Calculated properties

[r2SCAN+U] orthorhombic ThNp2F11 [Ibam]: energy above the ground-state hull = 64 meV/atom, Fermi-level density of states = 0.37 per eV per atom, γ_bare = 12.2 mJ/(mol K²), D_calc = 5.94 g/cm³, N(EF) with SOC = 0.41 per eV per atom
[r2SCAN] ScZr2Se [Cmcm]: energy above the ground-state hull = 103 meV/atom, cohesive energy per atom = 5.30 eV/atom, Fermi-level density of states = 0.56 per eV per atom, γ_bare = 5.32 mJ/(mol K²), D_calc = 6.04 g/cm³